r²SCAN predicts that a (20-1)-oriented Ca2 Li4 Mg1 N6 Si2 surface (space group No. 12) (Li2Si-terminated, with 2 N beneath) has an empty surface state depth below E_C of 1.45 eV and a half the trace of the surface stress tensor (tensile positive) of 1.4 N/m.